Computed values

| compound | space group | case | measured | method | result |
|---|---|---|---|---|---|
| SrCuInTe3 | P21/m | - | - | r2SCAN+rVV10 | S_vib at 50 K 49.8 J/(mol K); S_vib at 100 K 122.4 J/(mol K); S_vib at 200 K 216.0 J/(mol K); S_vib at 298 K 274.2 J/(mol K); S_vib at 600 K 377.4 J/(mol K); S_vib at 1000 K 453.6 J/(mol K) |
| Cu2Si | Immm | - | - | r2SCAN | energy above the convex hull 101 meV/atom; E_coh 4.12 eV atom⁻¹; N(EF) 0.26 per eV per atom; bare electronic specific heat coefficient γ 1.80 mJ/(mol K²); crystal density 7.20 g/cc |
| NiAs-type TiAs | P63/mmc | at 6 GPa | - | PBEsol+DMFT | electronic specific-heat coefficient γ 4.724 mJ/(mol K²) |
| RuRh6Pd | P4/mmm | - | - | r2SCAN | energy above the convex hull 34 meV/atom; E_coh 5.35 eV atom⁻¹; N(EF) 1.12 per eV per atom; bare electronic specific heat coefficient γ 21.12 mJ/(mol K²); crystal density 12.39 g/cc |
| YMo2Si2C | P4/mmm | - | - | r2SCAN | energy above the convex hull 72 meV/atom; E_coh 5.86 eV atom⁻¹; N(EF) 0.46 per eV per atom; bare electronic specific heat coefficient γ 6.48 mJ/(mol K²); crystal density 6.21 g/cc |
| LaAu6Al4 | P-6m2 | - | - | r2SCAN | energy above the convex hull 11 meV/atom; E_coh 4.11 eV atom⁻¹; N(EF) 0.35 per eV per atom; bare electronic specific heat coefficient γ 9.0 mJ/(mol K²); crystal density 11.72 g/cc; energy of formation including the spin-orbit interaction -0.600 eV atom⁻¹ |
| PtPd | P6_3/mmc | same cell size and shape as PtAu | - | PBEsol+DMFT | electronic specific-heat coefficient γ 9.710 mJ/(mol K²) |
| Aurivillius-phase SrBi2Ta2O9 | Cmc21 | - | standard entropy 339.2 J/(mol K) (298.15 K, low-temperature heat capacity) | a learned potential, harmonic, on a structure that the potential relaxed and DFT didn't | upper-to-lower edge frequency ratio of the lowest phonon band gap (machine-learning potential, 1 if no gap) 1; zero-point energy from a machine-learned potential 59.0 meV/atom; MLIP vibrational entropy S_vib at 298 K 337 J/(mol K) |
| LaPd4CuZn2 | R-3m | - | - | r2SCAN | energy above the convex hull 85 meV/atom; E_coh 3.95 eV atom⁻¹; N(EF) 0.43 per eV per atom; bare electronic specific heat coefficient γ 8.08 mJ/(mol K²); crystal density 9.30 g/cc |
| Mo4Co2C | Fd-3m | - | - | r2SCAN | S_vib at 50 K 9.8 J/(mol K); S_vib at 100 K 49.7 J/(mol K); S_vib at 200 K 126.7 J/(mol K); S_vib at 298 K 184.1 J/(mol K); S_vib at 600 K 296.8 J/(mol K); S_vib at 1000 K 383.6 J/(mol K) |
| TaRhPd6 | I4/mmm | - | - | r2SCAN | energy above the convex hull 30 meV/atom; E_coh 5.08 eV atom⁻¹; N(EF) 0.72 per eV per atom; bare electronic specific heat coefficient γ 13.68 mJ/(mol K²); crystal density 12.81 g/cc; energy of formation including the spin-orbit interaction -0.327 eV atom⁻¹ |
| ε-iron (Fe) | - | +1% strain applied along the [1-100] axis | unstrained Fe (α, Im-3m): Sommerfeld coefficient 5.02 mJ/(mol K²) (low temperature) | PBEsol+DMFT | electronic specific-heat coefficient γ 4.318 mJ/(mol K²) |